DFT results

r2SCAN+rVV10 predicts that LaSbS3 [P21/c] has a B/G ratio of 1.72, a longitudinal speed of sound of 3.38 km/s, a transverse speed of sound of 1.93 km/s, an average speed of sound of 2.15 km/s, a Debye characteristic temperature of 217 K and a minimum lattice thermal conductivity of 0.46 W/m-K.
r2SCAN+rVV10 predicts that PbAg<sub>2</sub>SrCl<sub>6</sub> [R-3] has an electron DOS effective mass of 0.99 m_e, an effective density of states for electrons at room temperature of 2.5e+19 cm⁻³, an E<sub>CB2</sub> − E<sub>CB1</sub> of 0.60 eV, a valence-band hole effective mass of 4.5 m_e, a hole DOS mass m<sub>dh</sub> of 10 m_e and an effective density of states in the valence band at room temperature of 8.1e+20 cm⁻³.
r²SCAN gives Al<sub>4</sub>ZnAu [P4/mmm] a modulus of rigidity (G) of 51.1 GPa, an E-modulus of 131 GPa, a ν of 0.28, a mass density of 5.81 g/cm^3, a bulk modulus (K) of 99.1 GPa and a universal anisotropy index A^U of 0.60.
r²SCAN predicts that Sn<sub>5</sub>Sr<sub>4</sub>Ge<sub>2</sub> [P2/m] has an interband imaginary permittivity ε″ at 0.5 eV of 54, an interband imaginary permittivity ε″ at 0.75 eV of 42, an interband imaginary permittivity ε″ at 1 eV of 29, an interband imaginary permittivity ε″ at 1.25 eV of 27, an interband imaginary permittivity ε″ at 1.5 eV of 19 and an interband imaginary permittivity ε″ at 2 eV of 15.
r2SCAN+rVV10 with HSE06 band edges gives C<sub>N</sub> in BN (boron nitride) [P6<sub>3</sub>/mmc] (in the growth that favours it most) (remark: further charges may be stable; The perfect crystal gains by a distortion that a defect or a carrier set off in another calculation, so it is probably unstable at 0 K, and these numbers are for the undistorted form) an E<sub>form</sub> (E<sub>F</sub> at midgap) of 1.51 eV.
r2SCAN+rVV10 with HSE06 band edges predicts that V on In's site in InSbS3 [Pnma] has an E<sub>ZPL</sub> (electron capture, initial charge +1) of 1.39 eV, a relaxation energy for electron capture in charge state +1 of 0.46 eV, a mean energy of the phonons coupled to electron capture by a center of charge +1 of 30 meV, a HR factor S, lower limit (e⁻ capture, charge state +1) of 15.2, a classical energy barrier to non-radiative electron capture by the defect in charge state +1 of 0.48 eV and an emission maximum assuming radiative electron capture by a center of charge +1 of 0.94 eV.
HSE06+D3 gives Hf<sub>2</sub>S<sub>3</sub>Se [Pm] (-2.25% biaxial strain in the (100) plane) a theoretical smallest valence-to-conduction band gap at the same k-point of 1.360 eV, an energy difference ΔE with respect to the unstrained lattice of 13.04 meV atom⁻¹ and a ⟨σ<sub>∥</sub>⟩ (tension positive) of -3.996 GPa.
r²SCAN gives Au<sub>3</sub>La<sub>2</sub>Ca [P4/mmm] a volume-normalised absorption cross-section of a small spherical particle in water over 400–700 nm of 37 μm²/μm³ and a volume-normalised absorption cross-section of a small spherical particle in water over 700–1350 nm of 6.1 μm²/μm³.
PBEsol+DMFT gives Ta2V2AlSn [C2/m] a maximum PM-phase persistent d-shell moment of 0.274 Bohr magnetons, a largest instantaneous d-shell moment m<sub>inst</sub> of 1.901 Bohr magnetons and a quasiparticle mass enhancement of 1.192.
r²SCAN predicts that AlGa<sub>7</sub>Ba<sub>2</sub> [P-4m2] has a barium electric field gradient (V<sub>zz</sub>) of 4.26 ×10²¹ V/m², an EFG asymmetry parameter η at the Ba site of 0.17, a Ba quadrupolar coupling constant C<sub>Q</sub> (absolute value) of 24.3 MHz, a highest nuclear quadrupole resonance frequency of barium of 12.2 MHz, an aluminum electric field gradient (V<sub>zz</sub>) of -2.08 ×10²¹ V/m² and an EFG asymmetry parameter η at the Al site of 0.00.
r²SCAN predicts that Pt<sub>2</sub>TaMg [P4/mmm] has a C11 of 348 GPa, a C12 of 80.4 GPa, a C13 of 126 GPa, a C33 of 249 GPa, a C44 of 118 GPa and a C66 of 65.9 GPa.
r2SCAN+rVV10 gives MgCu<sub>2</sub>SiSe<sub>2</sub>S<sub>2</sub> [Pmn2<sub>1</sub>] a formation energy per atom of -0.74 eV atom⁻¹.
r2SCAN+rVV10 predicts that Ca(H2SO4)2(HSO4)2 [P-1] has a C24 of 6.3 GPa, a C25 of 6.5 GPa, a C26 of 1.6 GPa, a C34 of 2.4 GPa, a C35 of -3.2 GPa and a C36 of 4.2 GPa.
rev-vdW-DF2 gives In7GaSe4S4 [P3m1] a CBM effective mass of 0.11 m_e.
HSE06 gives H<sub>i</sub> in TlBiTe<sub>2</sub> (thallium bismuth telluride) [R-3m] (remark: further charges may be stable) a (+1/−1) thermodynamic transition level above the valence band edge of 0.60 eV and a (+1/−1) thermodynamic transition level below the conduction band edge of 0.07 eV.
r2SCAN + spin-orbit coupling gives electrons in HgAg<sub>2</sub>GeTe<sub>3</sub>S [Cm] (remark: The undoped crystal's own electrons and holes change the coefficient by 10 μV/K or more up to 10¹⁸ per cm³ at 600 K and up to 10¹⁹ at 900 K, and the second set's often at heavier doping and lower temperature too. Those values hang on the gap, and on giving electrons and holes the same relaxation time. r2SCAN usually makes a gap too narrow. HSE06 gives these bands a gap of 0.62 eV) a S (900 K, doping 1e+18 cm⁻³) of -153 μV K⁻¹, a S (900 K, doping 1e+19 cm⁻³) of -233 μV K⁻¹, a S (900 K, doping 1e+20 cm⁻³) of -185 μV K⁻¹ and a S (900 K, doping 1e+21 cm⁻³) of -57 μV K⁻¹.
r2SCAN+rVV10 gives C<sub>13</sub>H<sub>10</sub>Cl<sub>2</sub>N<sub>2</sub>O [P-1] an E<sub>hull</sub> of 327 meV atom⁻¹, a cohesive energy of 5.04 eV atom⁻¹ and a mass density of 1.59 g/cm^3.
PBEsol predicts that Co3Ni3Sn2 [R3m] has a net magnetic moment μ of 0.49 μ_B/atom.
HSE06 predicts that NbAgCs<sub>2</sub>Se<sub>4</sub> [Fddd] has a theoretical min. direct gap of 2.80 eV and a theoretical E<sub>g</sub>^SOC of 2.65 eV.
r2SCAN with HSE06 band edges gives Ca<sub>K</sub> in KH (potassium hydride) [Fm-3m] (in equilibrium with the phases into which the crystal would decompose) a defect formation energy at the valence band maximum (q = +1) of -2.69 eV and a defect formation energy at the valence band maximum (q = 0) of 1.67 eV.
r²SCAN predicts that a (100)-oriented surface of Mn<sub>4</sub>CrV<sub>3</sub> [P4/mmm] (top layer 4 Mn, then V<sub>3</sub>Cr and, on the other side, top layer V<sub>3</sub>Cr, then 4 Mn) has an averaged surface energy E<sub>surf</sub> of 2.13 J m-2 and a mean surface stress (f<sub>xx</sub> + f<sub>yy</sub>)/2 (tension positive) of 1.0 N/m.
optB88-vdW gives a (110)-oriented surface of SrNaAs [F-43m] (12.6 Å film) a surface ionization potential (IP) of 3.77 eV.
r²SCAN gives Sn<sub>2</sub>La<sub>4</sub>N [P2<sub>1</sub>/m] a La 5d PDOS at E<sub>F</sub> (states/eV/La atom) of 0.26, a La 4f PDOS at E<sub>F</sub> (states/eV/La atom) of 0.029, a Sn 5s PDOS at E<sub>F</sub> (states/eV/Sn atom) of 0.005, a Sn 5p PDOS at E<sub>F</sub> (states/eV/Sn atom) of 0.082 and a N 2p PDOS at E<sub>F</sub> (states/eV/N atom) of 0.026.
r2SCAN+rVV10 predicts that BiSr<sub>4</sub>I<sub>5</sub> [C2/m] has an energy spacing of the two uppermost valence bands of 0.44 eV.
a dielectric-dependent hybrid + spin-orbit coupling predicts that the interface of LaScO<sub>3</sub> with PbHfO<sub>3</sub> on a (001) PbHfO<sub>3</sub> substrate has a valence-band offset (LaScO<sub>3</sub> minus PbHfO<sub>3</sub>) of -0.811 eV, a theoretical energy gap of LaScO<sub>3</sub> of 6.088 eV and a theoretical energy gap of PbHfO<sub>3</sub> of 3.484 eV.
r²SCAN gives Rh2NbSn [I4/mmm] a resistivity × MFP, worst axis of 19.9 ×10⁻¹⁶ Ω m² and a degree of transport spin polarisation of 25 %.
r2SCAN+rVV10 with HSE06 band edges gives F<sub>O</sub> in C<sub>2</sub>H<sub>10</sub>N<sub>2</sub>O<sub>6</sub>P<sub>2</sub>Zn<sub>2</sub> [P2<sub>1</sub>/c] (site 4e at 0.43 0.73 0.2) a ZPL energy for hole capture by the -1 charge state of 3.85 eV, a structural relaxation energy after a defect of charge -1 captures a hole of 1.44 eV, a mean phonon energy of the q → q + 1 hole-capture transition with q = -1 of 77 meV, a classical activation barrier to radiationless hole capture at a centre of charge -1 of 1.00 eV, a free-to-bound emission peak (radiative hole capture, initial q = -1) of 2.40 eV and a 300 K emission peak width (FWHM) for capture of a VBM hole by the -1 charge state of 0.82 eV.
r2SCAN+rVV10 predicts that KLiI2Br6 [P1] has a Drude plasma frequency of 3.26 eV, a r.m.s. Fermi speed of 11.7 ×10⁵ m/s, a ρ<sub>0</sub> × λ of 53.9 ×10⁻¹⁶ Ω m², a plasma frequency along the direction where it is lowest of 0.03 eV, a largest principal plasma frequency of 5.65 eV and a product of resistivity and electron mean free path along the most favourable axis of 18.0 ×10⁻¹⁶ Ω m².
r2SCAN+rVV10 gives non-crystalline silicon yttrium aluminum oxynitride (Si<sub>0.65</sub>Y<sub>0.27</sub>Al<sub>0.08</sub>O<sub>1.327</sub>N<sub>0.332</sub>) (remark: a learned potential made the glass) a Cahill-Pohl lower limit to the thermal conductivity at room temperature of 1.1 W/m-K, a high-T Cahill-Watson-Pohl minimum thermal conductivity of 1.4 W/m-K, a longitudinal wave velocity of 6.46 km/s and a transverse speed of sound of 3.48 km/s.
HSE06 gives BiGdSr<sub>2</sub>O<sub>6</sub> [P2<sub>1</sub>/c] a theoretical band gap E<sub>g</sub> of 3.59 eV.
When Ta4Ba5O15 (P-3m1) is measured, the optical gap is 3.97 eV (hexagonal layered perovskite, powder, 298 K, UV-vis diffuse reflectance). HISS predicts that Ta<sub>4</sub>Ba<sub>5</sub>O<sub>15</sub> [P-3m1] (on the r2SCAN structure) has a theoretical band gap E<sub>g</sub> of 5.20 eV.
Experiment gives Na2UO4 (Cmmm) a density of 5.71 g/cm³ (orthorhombic). Experiment gives Na2UO4 (rhomb) a formation enthalpy of -1889.5 kJ/mol (298 K). r²SCAN predicts that Na<sub>2</sub>UO<sub>4</sub> (sodium monouranate) [Cmmm] has an E<sub>hull</sub> of 56 meV atom⁻¹, a cohesive energy of 5.47 eV atom⁻¹, a mass density of 5.11 g/cm^3 and an E<sub>form</sub> (SOC) of -2.792 eV atom⁻¹.